Simulation summary

Q: What does DFT (r2SCAN) give for Mn3Nd2Sb4S12 (P-1, #2) (remark: 4f levels left out)?
A: The computed electronic band gap is 1.21 eV.

Task: estimate the r2SCAN+U result for VAl3O6 (R3, #146).
Answer: computed electronic band gap 1.80 eV

Task: estimate the hybrid DFT (HSE06) result for Co2YLaO6 (Pmc21, #26).
Answer: computed electronic band gap 2.99 eV

Q: What does DD-RSH-CAM with spin-orbit coupling give for beryllium diiodide (Pna21, #33)?
A: The computed electronic band gap is 5.70 eV.